At the HSE06 level, Cs₂LiScBr₆ in R-3m, #166 shows a theoretical least direct gap of 4.42 eV and a theoretical band gap with spin-orbit coupling of 4.36 eV.
At the HSE06 level, CdSiF₆ in R-3, #148 shows a theoretical least direct gap of 7.75 eV.
According to r2SCAN, HgPt₂Se₃ in P-3m1, #164 has a mean Bader charge (Hg) of 0.31 e, a mean Bader charge (Pt) of 0.05 e and a mean Bader charge (Se) of -0.13 e.
According to HSE06, Sn₂As₂Te₅ in Cm, #8 (keeping the Sn₂Sb₂Te₅ lattice) has a theoretical band gap of 0.0 eV.